In4AsP3 [P-43m] was studied in DFT-PBE, where its volume of the conventional unit cell (8 atoms) equals 219.3 Å³. SrGa2 [P6/mmm] was studied in optB88-vdW, where its volume of the conventional unit cell (Z = 1) equals 79.02 Å³. YCu3S3 [R-3] was studied in DFT-r2SCAN, where its volume of the conventional unit cell (hexagonal axes) equals 733.7 Å³ and its number of formula units Z equals 6. Within DFT-HSE06, Ba2YInTe5 [Cmc2_1] is found to have a volume of the conventional unit cell of 1329 Å³ and a number of atoms in the cell of 36. Within BEEF-vdW, Zr3Cu2NiGa3 [P-62m] is found to have a volume of the conventional unit cell (Z = 1) of 147.9 Å³ and a volume per atom of 16.43 Å³. Hg2Cd2SeTe3 [P3m1] was studied in MACE-MPA-0 (machine-learned potential), where its volume of the conventional unit cell equals 283.7 Å³ and its number of formula units Z equals 1. CaCuGa6 [P4/mmm] was studied in MACE-MPA-0 (machine-learned potential), where its volume of the conventional unit cell equals 152.1 Å³, its number of formula units Z equals 1 and its volume per atom equals 19.01 Å³. Within DFT-HSE06, Pd4AuNiSn4 [Pm] is found to have a volume of the conventional unit cell of 185.8 Å³ and a number of atoms in the cell of 10. Within MACE-MPA-0 (machine-learned potential), Sc2Se3 [Immm] is found to have a volume of the conventional unit cell of 327.5 Å³ and a number of atoms in the cell of 10. Within r2SCAN+U, Ti5O9 [P1] is found to have a volume of the conventional unit cell of 300.2 Å³ and a number of atoms in the cell of 28. Ba2SrTe3 [P-3m1] was studied in DFT-r2SCAN, where its volume of the conventional unit cell equals 251.1 Å³ and its number of atoms in the cell equals 6. Cu2Ni2AsP [P4mm] was studied in DFT-PBEsol, where its volume of the conventional unit cell equals 74.47 Å³ and its number of atoms in the cell equals 6. Within CHGNet 0.3.0 (machine-learned potential), TaC [P6_3/mmc] is found to have a volume of the conventional unit cell (Z = 2) of 53.01 Å³ and a volume per atom of 13.25 Å³. TbInO3 [P63cm] was studied in DFT-PBEsol, where its volume of the conventional unit cell (30 atoms) equals 420.3 Å³. Within DFT-r2SCAN, B2 TiRu [Pm-3m] is found to have a volume of the conventional unit cell of 28.83 Å³ and a number of atoms in the cell of 2. Ag2I4BrCl [Pm] was studied in DFT-r2SCAN, where its volume of the conventional unit cell equals 287.6 Å³ and its number of formula units Z equals 1. Within vdW-DF3-opt1, InTaO4 [P21/c] is found to have a volume of the conventional unit cell (24 atoms) of 291.3 Å³ and a volume per atom of 12.14 Å³. Within BEEF-vdW, GdSH [P4/nmm] is found to have a volume of the conventional unit cell (Z = 2) of 97.38 Å³. Ca3Ga4O9 [Cmm2] was studied in DFT-r2SCAN, where its volume of the conventional unit cell (96 atoms) equals 1278 Å³. Fe6GaGe [P-6m2] was studied in DFT-PBEsol, where its volume of the conventional unit cell (Z = 1) equals 92.07 Å³. Within DFT-HSE06, TiAsTe [C2/m] is found to have a volume of the conventional unit cell (12 atoms) of 236.8 Å³. Within DFT-r2SCAN, KTlSeO3 [P-3] is found to have a volume of the conventional unit cell of 240.2 Å³ and a number of formula units Z of 2. Within optB88-vdW, SbNS [P2_1/c] is found to have a volume of the conventional unit cell of 361.8 Å³ and a number of formula units Z of 4. L11 PtPd [R-3m] was studied in rev-vdW-DF2, where its volume of the conventional unit cell (hexagonal axes) equals 91.39 Å³ and its number of atoms in the cell equals 6.